Calculated properties

At the r2SCAN+rVV10 level, C26H36Cd2N2S6 (space group No. 2) shows a mean Bader basin volume (N) of 7.3 Å³, a mean Bader basin volume (H) of 6.5 Å³, a mean Bader basin volume (Cd) of 19.6 Å³, a mean Bader basin volume (C) of 10.5 Å³ and a mean Bader basin volume (S) of 30.5 Å³.